First-principles data

Formula & Symmetry & Functional & Result \\
\hline
PdRhSrSb2 & P4/nmm, no. 129 & DFT-r2SCAN & field gradient Vzz (Pd) 1.66 ×10²¹ V/m²; field gradient's asymmetry (Pd) 0.00; quadrupole coupling size (Pd) 26.5 MHz; highest NQR line (Pd) 7.96 MHz \\
Zr5Sn3S & P63/mcm & DFT-r2SCAN & field gradient Vzz (Sn) 13.2 ×10²¹ V/m²; field gradient's asymmetry (Sn) 0.72; field gradient Vzz (S) -3.18 ×10²¹ V/m²; field gradient's asymmetry (S) 0.00; quadrupole coupling size (S) 5.34 MHz; highest NQR line (S) 2.67 MHz \\
Sn2Al3PtCa3 & P-62m, no. 189 & DFT-r2SCAN & field gradient Vzz (Ca) 0.78 ×10²¹ V/m²; field gradient's asymmetry (Ca) 0.88; quadrupole coupling size (Ca) 0.770 MHz; highest NQR line (Ca) 0.151 MHz; field gradient Vzz (Al) -1.91 ×10²¹ V/m²; field gradient's asymmetry (Al) 0.32 \\
SnCsIBr2 perovskite & P4/mmm, no. 123 & r2SCAN+rVV10 & field gradient Vzz (Cs) 1.09 ×10²¹ V/m²; field gradient's asymmetry (Cs) 0.00; quadrupole coupling size (Cs) 0.090 MHz; highest NQR line (Cs) 0.019 MHz; field gradient Vzz (Sn) -1.81 ×10²¹ V/m²; field gradient's asymmetry (Sn) 0.00 \\
Ce3B2N4 & Immm, no. 71 & DFT-r2SCAN & field gradient Vzz (B) 1.76 ×10²¹ V/m²; field gradient's asymmetry (B) 0.24; quadrupole coupling size (B) 1.73 MHz; highest NQR line (B) 0.874 MHz; field gradient Vzz (N) 1.76 ×10²¹ V/m²; field gradient's asymmetry (N) 0.58 \\
MnCa7N6 & Pbcn, no. 60 & DFT-r2SCAN & field gradient Vzz (Mn) -2.04 ×10²¹ V/m²; field gradient's asymmetry (Mn) 0.13; quadrupole coupling size (Mn) 16.3 MHz; highest NQR line (Mn) 4.87 MHz \\
Sc6MnRu5 & Immm & DFT-r2SCAN & field gradient Vzz (Mn) 1.63 ×10²¹ V/m²; field gradient's asymmetry (Mn) 0.13; quadrupole coupling size (Mn) 13.0 MHz; highest NQR line (Mn) 3.88 MHz \\
IrFeY2O7 & Imma, no. 74 & r2SCAN+U & field gradient Vzz (Fe) 5.00 ×10²¹ V/m²; field gradient's asymmetry (Fe) 0.86 \\
NpB3F12 & P6_3/m, no. 176 & r2SCAN+U & field gradient Vzz (B) -0.99 ×10²¹ V/m²; field gradient's asymmetry (B) 0.06; quadrupole coupling size (B) 0.969 MHz; highest NQR line (B) 0.485 MHz \\
Pt4Rh4Ni & I4/mmm, no. 139 & DFT-r2SCAN & field gradient Vzz (Ni) 3.59 ×10²¹ V/m²; field gradient's asymmetry (Ni) 0.00; quadrupole coupling size (Ni) 14.1 MHz; highest NQR line (Ni) 7.03 MHz; field gradient's asymmetry (Rh) 0.46 \\
Bi3Rh4La2 & Cmce, no. 64 & DFT-r2SCAN & field gradient Vzz (La) 8.34 ×10²¹ V/m²; field gradient's asymmetry (La) 0.51; quadrupole coupling size (La) 41.6 MHz; highest NQR line (La) 8.67 MHz \\
Ba2Zn(BO3)2 & C2/m & DFT-r2SCAN & field gradient Vzz (Ba) 14.4 ×10²¹ V/m²; field gradient's asymmetry (Ba) 0.13; quadrupole coupling size (Ba) 82.0 MHz; highest NQR line (Ba) 41.1 MHz; field gradient Vzz (Zn) 7.21 ×10²¹ V/m²; field gradient's asymmetry (Zn) 0.01 \\
C18H20N2NiO4 & P-1, no. 2 & r2SCAN+rVV10 & field gradient Vzz (N) 8.80 ×10²¹ V/m²; field gradient's asymmetry (N) 0.30; quadrupole coupling size (N) 4.35 MHz; highest NQR line (N) 3.59 MHz; field gradient Vzz (Ni) -20.1 ×10²¹ V/m²; field gradient's asymmetry (Ni) 0.30 \\
C9H8F7NSi & P-1, no. 2 & r2SCAN+rVV10 & field gradient Vzz (N) -11.7 ×10²¹ V/m²; field gradient's asymmetry (N) 0.12; quadrupole coupling size (N) 5.78 MHz; highest NQR line (N) 4.52 MHz; field gradient Vzz (Si) -5.90 ×10²¹ V/m²; field gradient's asymmetry (Si) 0.60 \\
VRb2Br4 & I4/mmm, no. 139 & r2SCAN+U+rVV10 & field gradient Vzz (Rb) -0.81 ×10²¹ V/m²; field gradient's asymmetry (Rb) 0.00; quadrupole coupling size (Rb) 2.62 MHz; highest NQR line (Rb) 1.31 MHz; field gradient Vzz (V) -1.52 ×10²¹ V/m²; field gradient's asymmetry (V) 0.00 \\
CuPtLa2Si4 & Amm2, no. 38 & DFT-r2SCAN & field gradient Vzz (Cu) 0.65 ×10²¹ V/m²; field gradient's asymmetry (Cu) 0.70; quadrupole coupling size (Cu) 3.46 MHz; highest NQR line (Cu) 1.87 MHz \\